TaNbNi6 [No. 123] / r2SCAN / volume of the unit cell 96.24 Å³ / number of formula units Z 1
ZrCr6P4 [No. 187] / SevenNet-l3i5 (machine-learned potential) / unit cell volume (Z = 1) 139.1 Å³ / volume per atom 12.65 Å³
TaNi6Sn [No. 123] / PET-OMat-S (machine-learned potential) / cell volume (8 atoms) 101.1 Å³
SrZnTaO4 [No. 107] / PBEsol / unit-cell volume 193.6 Å³ / number of atoms in the cell 14